First-principles data

formula, symmetry, method, remark, result
Bi2MgTiO6, P21/c, DFT-r2SCAN, -, V/N 12.1 Å3/atom
tetragonal Zr2TiPd4Sb4, I-42m, DFT-r2SCAN, signs depend on the cell's orientation, piezoelectric stress coefficient e14 -0.01 C/m²; piezoelectric stress coefficient e36 0.02 C/m²